Computed values

When Ba3Hf2Se7 in Cmmm is calculated with r2SCAN+rVV10, the hull distance is 114 meV atom⁻¹, the cohesive energy per atom is 5.16 eV atom⁻¹, the crystallographic density Dx is 6.28 g/cc and the SOC-corrected formation energy is -1.909 eV atom⁻¹. When Cs2CoNbS4 in P-1 is calculated with r2SCAN+rVV10, the hull distance is 0.0 meV atom⁻¹, the cohesive energy per atom is 4.48 eV atom⁻¹ and the crystallographic density Dx is 3.77 g/cc. When Rb4SnO4 in P-1 is calculated with r2SCAN, the hull distance is 0.0 meV atom⁻¹, the cohesive energy per atom is 3.58 eV atom⁻¹, the crystallographic density Dx is 4.29 g/cc and the SOC-corrected formation energy is -1.621 eV atom⁻¹. We ran r2SCAN+rVV10 on Fr2RbH3 in I4/mmm and found that its hull distance is 11 meV atom⁻¹, its crystallographic density Dx is 4.82 g/cc and its SOC-corrected formation energy is -0.236 eV atom⁻¹. When Ba6Rh2Se in Pnnm is calculated with r2SCAN, the hull distance is 73 meV atom⁻¹, the cohesive energy per atom is 3.48 eV atom⁻¹ and the crystallographic density Dx is 4.66 g/cc. When K2CeInCl8 in P2/m is calculated with r2SCAN+U, the hull distance is 68 meV atom⁻¹ and the crystallographic density Dx is 2.68 g/cc. When wurtzite gallium phosphide in P63mc is calculated with r2SCAN, the hull distance is 10 meV atom⁻¹, the cohesive energy per atom is 3.63 eV atom⁻¹ and the crystallographic density Dx is 4.13 g/cc. Experiment gives GaP (F-43m) a cohesive energy of 165.6 kcal/mol, or 3.591 eV per atom (298 K). Experiment gives GaP (zincblende, F-43m) a density of 4.14 g/cm³ (300 K). We ran r2SCAN+rVV10 on Cs3LiTh2S6 in C2/m and found that its hull distance is 27 meV atom⁻¹, its cohesive energy per atom is 4.86 eV atom⁻¹, its crystallographic density Dx is 4.84 g/cc and its SOC-corrected formation energy is -1.931 eV atom⁻¹.